cubic VFeRuGe (space group F4̄3m) / r²SCAN / cell volume V (Z = 4): 205.8 Å³
monoclinic Ba₆Sb₂AsI₃ (space group C2/m) / r²SCAN+rVV10 / cell volume: 1054 Å³ / number of formula units Z: 2
Ti3GaC (space group Pm-3m) / SevenNet-l3i5 (machine-learned potential) / volume of the conventional unit cell (Z = 1): 72.55 Å³ / volume per atom: 14.51 Å³
orthorhombic LaYCo₂Ge₂Si₄ (space group Amm2) / SevenNet-l3i5 (machine-learned potential) / unit cell volume: 340.8 Å³ / number of atoms in the cell: 20
trigonal tellurium (space group P3₂21) / r²SCAN / volume of the conventional unit cell: 107.2 Å³ / number of atoms in the cell: 3
Al5P3As2 (space group Cm) / PET-OMat-S (machine-learned potential) / unit cell volume: 437.6 Å³ / number of atoms in the cell: 20 / volume per atom: 21.88 Å³
tetragonal CaY₄Ag₅ (space group P4/mmm) / r²SCAN / volume of the conventional unit cell: 240.9 Å³ / number of formula units Z: 1
cubic Ga₆In₂N (space group Fm3̄m) / TM / unit cell volume (Z = 4): 658.5 Å³